DFT results

| Crystal | Symmetry | System | Theory | Remark | Result |
|---|---|---|---|---|---|
| orthorhombic Hf$_3$Ir$_6$LuY$_2$ | No. 71 | - | MACE-MPA-0 (machine-learned potential) | without LO-TO splitting | highest phonon wavenumber at q = 0 (without LO–TO splitting) 197 cm^-1 |
| tetragonal MnN | - | -3% uniaxial strain along [110] | PBEsol+DMFT | - | largest local d moment surviving at long times in the paramagnet 3.666 μ_B; maximum equal-time d-shell moment 3.849 μ_B |